Calculated properties

DFT (r2SCAN) predicts that CrWNb2 (space group P4/mmm, No. 123) has a distance to the convex hull of 129 meV per atom, a cohesive energy per atom of 5.98 eV atom⁻¹, a density of states at the Fermi energy of 0.74 per eV per atom, a Sommerfeld parameter γ from the bare DOS at EF of 6.92 mJ/(mol K²), a theoretical density of 10.92 g/cc and a DFT+SOC formation energy of 0.107 eV atom⁻¹.